First-principles data

formula, space group, functional, reflectance at 450 nm [%], reflectance at 550 nm [%], reflectance at 633 nm [%], reflectance at 650 nm [%]
KCo2S2, I4/mmm, r2SCAN meta-GGA, 22, 33, 22, 21
B2 HfRh, -, r2SCAN meta-GGA, 30, 27, 60, 64
La6CoRh, R-3, r2SCAN meta-GGA, 57, 58, 60, 61
MgTiPd2Ga2, P-3m1, r2SCAN meta-GGA, 46, 51, 55, 54